DFT results

beta-CrPO4 (Cmcm); r2SCAN+U; bulk modulus B: 134 GPa
Zr<sub>2</sub>Ni<sub>2</sub>Sn (P4/mbm); r2SCAN; bulk modulus B: 146 GPa
Sc<sub>4</sub>Sb<sub>2</sub>SiP (P-3m1); PBEsol; bulk modulus B: 81 GPa
AuInSe<sub>2</sub> (P4<sub>2</sub>/m); r2SCAN+rVV10; bulk modulus B: 16 GPa